First-principles data

Formula; Space group; Theory; Result; observed
RbPbGeO3F; No. 187; HSE06 hybrid DFT; "density 5.011 g/cm³; mean distance to the nearest neighbour 2.057 Å; lattice constant a 5.907 Å; lattice constant c 4.741 Å; mean distance from the Rb site to its 6 nearest neighbours 2.934 Å"; -
Ca2Bi10O17; Cm; r2SCAN+rVV10; density 7.96 g/cm³; -
cubic perovskite strontium cobaltate; -; r2SCAN meta-GGA; "density 5.88 g/cm³; cohesive energy 4.95 eV/atom; states at Fermi level 0.517 per eV per atom"; density = 5.605 g/cm³ (perovskite, from unit-cell volume)
rutile titanium(IV) oxide; -; r2SCAN+U; "density 4.23 g/cm³; energy above competing phases 8 meV/atom"; density = 4.17 g/cm³ (rutile)